Simulation summary

Task: estimate the r2SCAN result for TaFe$_{2}$B$_{2}$ (No. 139).
Answer: net moment 0.9 μB per atom

Q: What does r2SCAN give for Na2PSeS2 (C2/m)?
A: The electron mass (along b) is 0.51 m_e, the electron mass (at 6° from [101]) is 0.55 m_e and the electron mass (along [10−1]) is 1.3 m_e.